Ta10MoW (C2/m)
functional: PBEsol
lowest ω_opt(Γ) (< 0 if imaginary): 70.85 cm⁻¹

ZrTaSi (I4/mmm), +4.5% shear strain between [001] and [100]
functional: r2SCAN
lowest ω_opt(Γ) (< 0 if imaginary): 130.7 cm⁻¹

La2PdCuGe2 (P-6m2), +2.4% uniaxial strain along [1-100], other dimensions held
functional: SevenNet-0 (machine-learned potential)
lowest ω_opt(Γ) (< 0 if imaginary): 41.66 cm⁻¹

BaVNiP2 (I-4m2)
functional: SevenNet-0 (machine-learned potential)
lowest ω_opt(Γ) (< 0 if imaginary): 82.30 cm⁻¹

MgVO3 (Cmcm)
functional: PET-OMat-S+D3(BJ) (machine-learned potential)
lowest ω_opt(Γ) (< 0 if imaginary): 80.54 cm⁻¹

AgIr7 (P4/mmm)
functional: GFN1-xTB (tight binding)
lowest ω_opt(Γ) (< 0 if imaginary): 32.73 cm⁻¹

Rh3Zn2Sb (P-3m1)
functional: PET-MAD-S 1.6 (machine-learned potential)
lowest ω_opt(Γ) (< 0 if imaginary): 109.2 cm⁻¹

Al4PN2Sb (Pm)
functional: SevenNet-0 (machine-learned potential)
lowest ω_opt(Γ) (< 0 if imaginary): 73.84 cm⁻¹

Ca4RuN4 (P-1)
functional: r2SCAN
lowest ω_opt(Γ) (< 0 if imaginary): 122.5 cm⁻¹

hexagonal close-packed argon, at 8 GPa
functional: r2SCAN+D3(BJ)
lowest ω_opt(Γ) (< 0 if imaginary): 89.94 cm⁻¹

ZrMoZn6 (P4/mmm)
functional: HSE06
lowest ω_opt(Γ) (< 0 if imaginary): -38.56 cm⁻¹

Be2Ge2P3Sb (C2)
functional: PBEsol
lowest ω_opt(Γ) (< 0 if imaginary): 102.6 cm⁻¹